According to EAM (force field), TaAg₃ [#221] has a unit cell volume (Z = 1) of 68.39 Å³.
According to GGA-PBEsol, ScAlN₂ [#166] has a unit cell volume (hexagonal axes) of 117.1 Å³, a number of formula units Z of 3 and a volume per atom of 9.758 Å³.
According to r²SCAN, LuHf₂Rh₂Sb₃ [#44] has a unit cell volume (16 atoms) of 360.3 Å³.
According to r2SCANh, Hf3WMo(PO4)6 [R3] has a unit cell volume (hexagonal axes, Z = 3) of 1440 Å³.
At the HSE level, W3Ta8Mo [Immm] shows a unit cell volume (24 atoms) of 411.2 Å³.
According to GGA-PBEsol, CrB-type CaSi [Cmcm] has a unit cell volume of 184.6 Å³ and a number of atoms in the cell of 8.
At the HISS level, Mn2YBiO6 [R3] shows a unit cell volume (hexagonal axes, Z = 3) of 355.9 Å³.
According to SevenNet-l3i5 (machine-learned potential), Rb₂LiCrI₆ [#164] has a unit cell volume of 398.9 Å³ and a number of atoms in the cell of 10.
At the r²SCAN level, Mn3Nb(PO4)6 [R3] shows a unit cell volume (hexagonal axes) of 1266 Å³ and a number of atoms in the cell of 102.
According to r2SCAN+rVV10, Sr₂CaPbO [#123] has a unit cell volume (5 atoms) of 128.1 Å³.
At the GGA-PBE level, ZrHf₃N₄ [#221] shows a unit cell volume of 95.23 Å³, a number of formula units Z of 1 and a volume per atom of 11.90 Å³.
At the r²SCAN level, SrPd2As2 [Fmmm] shows a unit cell volume (20 atoms) of 398.4 Å³.